[r²SCAN] orthorhombic zinc nitride fluoride (space group Pna2_1, no. 33) (remark: signs depend on the cell's orientation): electrons' part of the Pockels coefficient (r51) = -0.44 pm/V, electrons' part of the Pockels coefficient (r13) = -0.45 pm/V, electrons' part of the Pockels coefficient (r23) = -0.03 pm/V, electrons' part of the Pockels coefficient (r42) = -0.02 pm/V, electrons' part of the Pockels coefficient (r33) = 0.52 pm/V
[r²SCAN] hexagonal Ba7Cl2F12 (space group P-6, no. 174) (remark: signs depend on the cell's orientation): electrons' part of the Pockels coefficient (r11) = -0.09 pm/V, electrons' part of the Pockels coefficient (r22) = -0.05 pm/V
[r²SCAN] MgHgS2 (space group Pmc21) (remark: signs depend on the cell's orientation): electrons' part of the Pockels coefficient (r33) = 2.48 pm/V, electrons' part of the Pockels coefficient (r23) = -1.36 pm/V, electrons' part of the Pockels coefficient (r51) = -1.18 pm/V, electrons' part of the Pockels coefficient (r42) = -1.32 pm/V, electrons' part of the Pockels coefficient (r13) = -1.16 pm/V
[r²SCAN] tetragonal Be2GeSiAs4 (space group I-4, no. 82) (remark: signs depend on the cell's orientation): electrons' part of the Pockels coefficient (r63) = -1.59 pm/V, electrons' part of the Pockels coefficient (r41) = -1.59 pm/V, electrons' part of the Pockels coefficient (r13) = 0.04 pm/V, electrons' part of the Pockels coefficient (r51) = 0.04 pm/V